Calculations on Pd5Se8 [F-43m, cubic] with r²SCAN+DMFT at 600 K with a fixed double counting yield a relative DMFT spectral weight of the magnetic ions at the poorer gap edge (taken as 0 for no gap or a gap set by a wide band) of 0.00 %.
With r²SCAN+DMFT at 600 K, we obtain for BiCu3Ni4O12 [Im-3, cubic] a relative DMFT spectral weight of the magnetic ions at the poorer gap edge (taken as 0 for no gap or a gap set by a wide band) of 0.00 %.
With PBEsol+DMFT at 600 K with a fixed double counting, we obtain for La2CoZn4 [P4/nmm, tetragonal] (double counting: fixed, kelvin: 600) a relative DMFT spectral weight of the magnetic ions at the poorer gap edge (taken as 0 for no gap or a gap set by a wide band) of 0.00 %.
With PBEsol+DMFT at 600 K with a fixed double counting, we obtain for YCoGe [Pnma, orthorhombic] (double counting: fixed, bands: pbesol, kelvin: 600) a relative DMFT spectral weight of the magnetic ions at the poorer gap edge (taken as 0 for no gap or a gap set by a wide band) of 0.00 %.
Calculations on FeCu [P4/mmm, tetragonal] (double counting: fixed, kelvin: 600) with r²SCAN+DMFT at 600 K with a fixed double counting yield a relative DMFT spectral weight of the magnetic ions at the poorer gap edge (taken as 0 for no gap or a gap set by a wide band) of 0.00 %.
Calculations on NbCo2 [Immm, orthorhombic] (double counting: fixed, bands: r2scan, kelvin: 600) with r²SCAN+DMFT at 600 K with a fixed double counting yield a relative DMFT spectral weight of the magnetic ions at the poorer gap edge (taken as 0 for no gap or a gap set by a wide band) of 0.00 %.
Calculations on TiFeAs [P-62m, hexagonal] with r²SCAN+DMFT at 600 K with a fixed double counting yield a relative DMFT spectral weight of the magnetic ions at the poorer gap edge (taken as 0 for no gap or a gap set by a wide band) of 0.00 % and a DMFT average long-lived local moment per Fe atom of 1.12 μB.
Calculations on Er2Os3Ir [P6_3/mmc, hexagonal] with PBEsol+DMFT at 600 K with a fixed double counting (remark: 4f levels left out) yield a relative DMFT spectral weight of the magnetic ions at the poorer gap edge (taken as 0 for no gap or a gap set by a wide band) of 0.00 %.
Calculations on ZrTiAs [I4/mmm, tetragonal] with PBEsol+DMFT at 600 K with a fixed double counting yield a relative DMFT spectral weight of the magnetic ions at the poorer gap edge (taken as 0 for no gap or a gap set by a wide band) of 0.00 %.
Calculations on MnSi2B2O8 [P-3c1] (double counting: following, bands: pbesol, kelvin: 600) with PBEsol+DMFT at 600 K yield a relative DMFT spectral weight of the magnetic ions at the poorer gap edge (taken as 0 for no gap or a gap set by a wide band) of 70 %.
Calculations on V3AsN [Cmcm, orthorhombic] with PBEsol+DMFT at 600 K yield a relative DMFT spectral weight of the magnetic ions at the poorer gap edge (taken as 0 for no gap or a gap set by a wide band) of 0.00 %.
With PBEsol+DMFT at 600 K with a fixed double counting, we obtain for NiPd5 [P-6m2, hexagonal] (double counting: fixed, bands: pbesol, kelvin: 600) a relative DMFT spectral weight of the magnetic ions at the poorer gap edge (taken as 0 for no gap or a gap set by a wide band) of 0.00 %.
Calculations on β-Cu3V2O8 with r²SCAN+DMFT at 600 K yield a relative DMFT spectral weight of the magnetic ions at the poorer gap edge (taken as 0 for no gap or a gap set by a wide band) of 39 %.
Calculations on Ni2Pd6H [Fm-3m, cubic] (double counting: fixed, bands: pbesol, kelvin: 600) with PBEsol+DMFT at 600 K with a fixed double counting yield a relative DMFT spectral weight of the magnetic ions at the poorer gap edge (taken as 0 for no gap or a gap set by a wide band) of 0.00 %.
Calculations on VAl3C3 [P6_3/mmc, hexagonal] (u: 6.6, j: 0.76, double counting: fixed, bands: r2scan, kelvin: 600) with r²SCAN+DMFT at 600 K with U = 6.6 eV, J = 0.76 eV and a fixed double counting yield a relative DMFT spectral weight of the magnetic ions at the poorer gap edge (taken as 0 for no gap or a gap set by a wide band) of 0.00 %.
With PBEsol+DMFT at 600 K with a fixed double counting, we obtain for L10 MnPt a relative DMFT spectral weight of the magnetic ions at the poorer gap edge (taken as 0 for no gap or a gap set by a wide band) of 0.00 %.